Computed values

With r2SCAN+rVV10, we obtain for PdBaS$_{2}$ in Cmcm a conventional cell volume (16 atoms) of 405.0 Å³ and a volume per atom of 25.31 Å³. With r²SCAN, we obtain for Sc$_{2}$La$_{2}$O in P4/mmm a conventional cell volume (Z = 1) of 120.8 Å³. With r²SCAN, we obtain for KYNiO3 in Imm2 a conventional cell volume of 154.9 Å³ and a number of atoms in the cell of 12. Calculations on ruthenium with GFN1-xTB (tight binding) yield a conventional cell volume (2 atoms) of 28.12 Å³. With r²SCAN, we obtain for YMg$_{2}$AsO$_{6}$ in R3 a conventional cell volume (hexagonal axes, Z = 3) of 325.7 Å³. Calculations on NiRu$_{3}$Si$_{2}$ in P$\bar{4}$m2 with PET-OMat-S (machine-learned potential) yield a conventional cell volume of 85.93 Å³ and a number of formula units Z of 1. With r²SCAN, we obtain for CrGe$_{4}$ in Pmma a conventional cell volume (80 atoms) of 1689 Å³. Calculations on SiC3 in P-4m2 with GGA-PBE yield a conventional cell volume of 32.33 Å³ and a number of atoms in the cell of 4.